DFT results

formula & symmetry & system & functional & result \\
\hline
ScAuSn(110)/cubic ZrO$_2$(110) stack & - & - & r2SCAN+rVV10 & separation work 1.81 J/m2; shortest nearest-neighbour distance across the interface 1.98 Å; dipole potential step across the interface 2.04 eV \\
K3O & P63/mcm & - & r2SCAN+D3 & mass per unit volume 1.23 g/cm^3; E$_{hull}$ (compound itself excluded from the hull) 61 meV atom⁻¹; total density of states (TDOS) at E$_F$ 0.38 per eV per atom \\
Cs4B9S9 & P-1 & (001) surface, ending in Cs over S, from the bulk band edges & hybrid DFT (HSE06) & conduction band minimum below the vacuum level 0.43 eV \\
LaMo5ReSe2S6 & P1 & - & DFT (r2SCAN) & magnetic moment per atom 0.00 Bohr magnetons per atom \\
AuRu$_4$Ti$_5$ & P4/mmm & - & DFT (r2SCAN) & average Bader charge of Ti 1.44 e; average Bader charge of Ru -1.48 e; average Bader charge of Au -1.27 e \\
popovite (Cu$_5$O$_{10}$As$_2$) & - & - & r2SCAN and HSE06 & maximum polar LO phonon wavenumber 893 cm-1 \\
CrSiAsO & Pmc21 & at 300 K & DFT (r2SCAN) & κ$_L$ along a 2.6 W m-1 K-1; κ$_{ph}$ ∥ b 2.1 W m-1 K-1; lattice thermal conductivity along the c axis 2.5 W m-1 K-1 \\
AuIrLa$_2$ & R$\bar{3}$m & - & DFT (r2SCAN) & volume 28.0 Å³/atom \\
ZrRh$_2$Ba$_3$O$_9$ & P6$_3$/mmc & - & DFT (r2SCAN) & Rh-site V$_{zz}$ 6.19 ×10²¹ V/m²; asymmetry parameter of the electric field gradient at Rh 0.00; Zr-site V$_{zz}$ 1.29 ×10²¹ V/m²; asymmetry parameter of the electric field gradient at Zr 0.00; magnitude of e²qQ/h at the Zr site 5.49 MHz; highest Zr NQR frequency 1.65 MHz \\
NbTi$_5$Te$_2$ & P$\bar{4}$m2 & (110) facet & r2SCAN+rVV10 & surface formation energy 1.54 J/m2 \\
Y3InTe2 & Immm & - & r2SCAN+rVV10 & formation energy -1.27 eV/atom \\
Be$_{12}$Mn & I4/mmm & - & DFT (r2SCAN) & number of electrons per f.u. not assigned to any atom 13.63 \\